DFT results

Crystal & Theory & Largest longitudinal piezoelectric stress constant [C/m²] & Longitudinal piezoelectric d constant maximised over direction [pC/N] & Largest shear component of the piezoelectric strain tensor [pC/N] & Hydrostatic piezoelectric strain coefficient (magnitude) [pC/N] & Largest longitudinal piezoelectric voltage constant [mV m/N] & Largest squared thickness coupling factor [%] \\
\hline
melilite Sr2CoGe2O7 & r²SCAN+U and HSE06 & 0.08 & 1.5 & 4.2 & 0.0 & 18.2 & 0.1 \\